Computed values

When HoMnO3 in P63cm is calculated with SCAN (remark: 4f moments left out), the total magnetic moment per formula unit is 1.33 μB.
When Sr₃AsN in Pnma, No. 62 is calculated with DFT (r2SCAN), the total magnetic moment per formula unit is 0.00 μB.